{"compound": "Ni5PtZn2", "space_group": "I4/mmm", "system": "V(Ni)[0]", "method": "r²SCAN", "change in net magnetic moment per vacancy [μB]": -0.39}